With r²SCAN, we obtain for Rb2ZnSi2O6 [C222_1, #20] an E(VB) − E(VB−1) of 0.00 eV.

With r²SCAN+rVV10, we obtain for K2Te3 [Pnma, #62] an E(VB) − E(VB−1) of 0.00 eV.

Calculations on C7H4O3S [P21/c] with r²SCAN+rVV10 yield an E(VB) − E(VB−1) of 0.00 eV.

With r²SCAN, we obtain for Rb2Sr(TeO3)2 [R-3m, #166] an E(VB) − E(VB−1) of 0.17 eV.